GGA-PBEsol run on TaVO4 (#65) (remark: other calculations of this phase find no net moment) finished: total spin moment = 2.00 μB/formula unit
r²SCAN run on cubic perovskite MnTlF3 finished: total spin moment per formula unit = 0.00 μB
r²SCAN run on InRhLi2 (#216) finished: net magnetic moment = 0.00 μB per formula unit
r²SCAN run on VCoKSe3 (#11) finished: total magnetic moment = 0.00 μB/formula unit
r²SCAN run on Sn2MnO6 (#60) (remark: the magnetic order is undecided) finished: net moment = 3.00 μB/formula unit
r2SCAN+U run on Cr3Zn4O13 (#215) finished: net magnetic moment = 0.00 μB/formula unit
GGA-PBEsol run on CoCrB2 (#38) finished: magnetic moment per formula unit = 0.00 μB
vdW-DF-cx run on FeMnBi2O6 (#146) (remark: another spin order may be lower) finished: net magnetisation = 7.00 μB per formula unit
r2SCAN+rVV10 run on TiSiO4 (#216) finished: total magnetic moment per formula unit = 0.00 μB
r2SCAN+rVV10 run on KH2AsO4 (#108) finished: magnetic moment = 0.00 μB/formula unit
r²SCAN run on PbRaO3 (#221) finished: magnetic moment = 0.00 μB/formula unit
r²SCAN run on Co2LaSiN (#63) (remark: another spin order may be lower) finished: magnetic moment per formula unit = 2.33 μB
GGA-PBE run on La2O(CN2)2 (C2/c) finished: total spin moment per formula unit = 0.00 μB
r²SCAN run on Fe2NiPd (P4/mmm) finished: magnetic moment = 7.01 μB/formula unit
DFT-LDA run on Heusler GaZrNi2 finished: total spin moment = 0.00 μB/formula unit
GGA-PBEsol run on defect chalcopyrite Ga2CoS4 (remark: other calculations of this phase find no net moment) finished: total spin moment = 3.00 μB per formula unit